DFT results

## Sr2MgSe3 (strontium magnesium selenide) in Immm
DFT-HSE06 results
volume of the unit cell: 328.4 Å³
number of formula units Z: 2

## intermetallic Ca2PdCu in Fm-3m
DFT-r2SCAN results
volume of the unit cell (16 atoms): 348.5 Å³

## zinc-blende BP in F-43m
DFT-PBE results
volume of the unit cell (Z = 4): 94.13 Å³
volume per atom: 11.77 Å³

## BaRhPb in Pnma
DFT-PBE results
volume of the unit cell (12 atoms): 328.6 Å³

## Pu2SOH2 in P-4m2
DFT-PBEsol results
volume of the unit cell: 89.95 Å³
number of atoms in the cell: 6

## SnZnO2 in P3m1
DFT-PBE results
volume of the unit cell: 131.7 Å³
number of atoms in the cell: 8

## Cs3As2Br9 in P-3m1
r²SCANh results
volume of the unit cell (Z = 1): 495.9 Å³
volume per atom: 35.42 Å³

## BiSbS3 in R3m
PET-OMat-S+D3(BJ) (machine-learned potential) results
volume of the unit cell (hexagonal axes): 370.0 Å³
number of atoms in the cell: 15

## intermetallic La2AgZn16 in R3m
DFT-r2SCAN results
volume of the unit cell (hexagonal axes): 938.2 Å³
number of atoms in the cell: 57
volume per atom: 16.46 Å³

## BaB2Se4 in I422
DFT-r2SCAN results
volume of the unit cell: 348.2 Å³
number of formula units Z: 2
volume per atom: 24.87 Å³

## Ti6In2P (titanium indium phosphide) in P-62m
DFT-r2SCAN results
volume of the unit cell: 158.8 Å³
number of atoms in the cell: 9
volume per atom: 17.64 Å³

## α-cristobalite SiO2 in P41212
DFT-PBE results
volume of the unit cell: 184.3 Å³
number of atoms in the cell: 12